First-principles data

formula  symmetry  system  theory  site-averaged isomer shift δIS (rel. to InSb) [mm/s]
Sr5Cd2Sb5F  Cmcm  121Sb Mössbauer spectrum  r2SCAN+rVV10  0.86
Fe4Sb3  C2/m  121Sb Mössbauer spectrum  r²SCAN  0.24
Ir3RhCa2Sb4  P-4m2, #115  Sb-121 Moessbauer spectrometry  r²SCAN  2.23
Pd3CaSr2Sb4  P-4m2, #115  Sb-121 Moessbauer spectrometry  r2SCAN+rVV10  0.24
Nb3Sb3O13  Cm, #8  Sb-121 Moessbauer spectrometry  r²SCAN  0.06
Pd4Hf3Sb4  I-42m, #121  Sb-121 Moessbauer spectrometry  r²SCAN  1.86